Calculated properties

r²SCAN predicts that Ti3Rh2Cu2Al in Pmm2 has a longest distance from Ti to its first shell of neighbours of 3.095 Å.
r²SCAN+rVV10 gives MgZn2Ga2P4 in R3m (no spin) a volume of 19.4 Å³ per atom.
r²SCAN+SOC predicts that CuSbTe in Pnma (remark: doubtful: it includes the strain energy of another functional's geometry) has an energy of formation of -0.07 eV per atom.
GGA-PBEsol gives EuPdGe3 in I4mm (remark: doubtful) a density of states within about 0.2 eV of the Fermi level of 0.677 states/eV per atom and a spin polarisation near the Fermi level of 47.55 %.
HSE predicts that Lu2O2(O2) in C2/m has a calculated least direct gap of 5.96 eV.
r²SCAN predicts that the (110) surface of Sc2Sb in P4/nmm (ending in ScSb over Sc and, on the other side, ending in Sc over ScSb) has a mean surface energy of 1.10 J/m² and a mean tensile surface stress averaged over directions of 0.9 N/m.
r²SCAN predicts that La8PdIn2 in Immm has a quadrupole coupling size (In) of 68.1 MHz and a highest NQR line (In) of 11.3 MHz.
HSE gives ScNi5Sb in P4/mmm a calculated band gap with spin-orbit coupling of 0.00 eV.
r²SCAN predicts that Zn5S3Te2 in C2 has a lattice constant a of 12.67 Å, a lattice constant b of 5.674 Å, a lattice constant c of 8.970 Å, a density of 4.935 g/cm³, a mean distance to the nearest neighbour of 2.403 Å and a β of the conventional cell of 134.9 °.
r²SCAN gives a (010) slab of CrCo5 in Cm (film 6.2 angstroms in thickness) (remark: doubtful: the cells may be in different spin or electronic states, so their differences needn't come from the stated change) a work function of 4.11 eV.
HSE gives MgZnSeS in P1 a calculated band gap of 2.90 eV.
r²SCAN predicts that FeOs4Al3 in P4/mmm has a density of 13.98 g/cm³, an energy above competing phases of 42 meV/atom, a cohesive energy of 6.30 eV/atom and a states at Fermi level of 0.53 per eV per atom.
r²SCAN gives Mg2AuZn in Fm-3m a states at the Fermi level per eV per atom of its element (Au 5d) of 0.043 and a states at the Fermi level per eV per atom of its element (Zn 3d) of 0.003.
r²SCAN predicts that YGaAl in C2/m has a shear modulus of 58.1 GPa, a Young's modulus of 141 GPa, a Poisson ratio of 0.21, a density of 5.01 g/cm³, a hydrostatic bulk modulus of 80.9 GPa and a universal anisotropy index of 0.40.
HSE predicts that pharmacolite (CaHAsO4·2H2O) has an electronic permittivity of 2.53, a refractive index of 1.59, a birefringence of 0.017, a reflectance below the gap of 0.052 and an electronic polarisability of 10.2 Å³ per formula unit. As measured, CaHAsO4·2H2O (Cc) has a refractive index of 1.589 (pharmacolite, at 589 nm, single listed index).
r²SCAN+rVV10 with HSE06 band edges predicts that Pr on Ge's site in Ge2TeSe in Pm (site 1a at 0 0 0, in the growth that favours it most) (remark: further charges may be stable) has a formation energy with Fermi level in mid gap of 1.43 eV.
r²SCAN+U gives CaScMo2O8 in I-4 a mean electron mass of 4.30 electron masses.
r²SCAN+rVV10 predicts that C13H13NOSe in P-1 has a mean Bader charge (C) of 0.10 e, a mean Bader charge (H) of 0.11 e, a mean Bader charge (O) of -1.19 e, a mean Bader charge (N) of -1.30 e and a mean Bader charge (Se) of -0.27 e.
r²SCAN predicts that MgHf6Zr in Amm2 has a unscreened plasma energy of free electrons of 2.30 eV, a least unscreened plasma energy over polarisations of 2.05 eV, a lowest plasmon of 15.75 eV, a sunlight absorbed by an opaque piece of 41 %, a daylight through a 10 nm film of 22 % and a width of hyperbolic range of 0.00 eV.
HSE06 + SOC predicts that the InP/InGaAs (In fraction 0.5625) heterojunction, (001) orientation, at the in-plane lattice constant of InP has an electron barrier from the first layer into the second of -0.329 eV, a hole barrier from the first layer into the second of -0.454 eV, a calculated first layer's gap of 1.38 eV and a calculated second layer's gap of 0.601 eV.
HSE06+D3(BJ) gives HfSn2S4Se2 in P-3m1 a calculated smallest direct gap of 1.979 eV and a hole mass (harmonic mean over directions) of 0.474 m_e.
r²SCAN predicts that Ag9Ge2O8I in C2/m has a states at Fermi level with spin-orbit coupling of 0.04 per eV per atom.
r²SCAN gives Ba3Lu4O9 in R3 a mean on site force constant (Ba) of 97 N/m, a mean on site force constant (Lu) of 271 N/m and a mean on site force constant (O) of 144 N/m.
GGA-PBEsol gives RbAlGeBr6 in P312 (remark: doubtful: two programs disagree under PBEsol) a hole mass (harmonic mean over directions) of 3.220 m_e.
HSE06 + SOC gives valence-band holes in skutterudite RhP3 a Seebeck coefficient at 300 K (doping 1e+18 per cm³) of -16 μV/K, a Seebeck coefficient at 300 K (doping 1e+19 per cm³) of 2 μV/K and a Seebeck coefficient at 300 K (doping 1e+20 per cm³) of 24 μV/K.
r²SCAN+rVV10 with HSE06 band edges gives Te vacancy in Cd4TeSe3 in P-43m (in the growth that favours it most) a formation energy with Fermi level in mid gap of 1.38 eV.
r²SCAN gives LaIrSn in P-62m a states at the Fermi level of 0.70 per eV per atom.
r²SCAN predicts that a (10-11) slab of SrAg2S2 in P-3m1 (terminated by Ag over S, from the bulk band edges) has a surface electron affinity of 3.44 eV.
r²SCAN predicts that Ba3MgRu2O9 in P63/mmc has a rms displacement at 298 K (O, c) of 0.086 Å and a rms displacement at 298 K (O, perpendicular to c) of 0.087 Å.
HSE gives paramontroseite VO2 in Pnma a calculated band gap of 2.38 eV. Experimentally, VO2 (phase not stated) has a band gap of 0.61 eV (semiconducting phase, from analysis of transport data, electrical measurements).
r²SCAN gives Rh2CuAl4 in P4/mmm an electrons per atom (filled shells, Rh 4d) of 8.6, a band centre from the Fermi level (filled shells, Rh 4d) of -3.16 eV, an electrons per atom (filled shells, Cu 3d) of 9.7, a band centre from the Fermi level (filled shells, Cu 3d) of -3.93 eV, an electrons per atom (filled shells, Al 3p) of 2.1 and a band centre from the Fermi level (filled shells, Al 3p) of -4.05 eV.
r²SCAN gives Zr2IrCu in Pmc2_1 an interband ε2 (3 eV) of 17 and an interband ε2 (5 eV) of 10.